First-principles data

HSE06 run on titanite-type CaGe2O5 (C2/c) finished: unit cell volume (32 atoms) = 366.4 Å³
r2SCAN run on magnesium nitrate (#205) finished: unit cell volume (36 atoms) = 430.6 Å³
r2SCAN run on Zn2In2O5 (#160) finished: unit cell volume (hexagonal axes) = 348.1 Å³, number of formula units Z = 3, volume per atom = 12.89 Å³
r²SCAN+U run on Mg24Zn4CrV3O32 (I4/mmm) finished: unit cell volume (Z = 2) = 1216 Å³, volume per atom = 9.500 Å³
PBEsol run on Ge6Si5C (P3m1) finished: unit cell volume (12 atoms) = 237.3 Å³
r2SCAN run on Cu5AuZn7 (#44) finished: unit cell volume = 352.6 Å³, number of formula units Z = 2
PBE run on B2 AuZn (#221) finished: unit cell volume = 32.44 Å³, number of atoms in the cell = 2, volume per atom = 16.22 Å³
r2SCAN run on MnRh5Zn4 (#123) finished: unit cell volume = 133.9 Å³, number of atoms in the cell = 10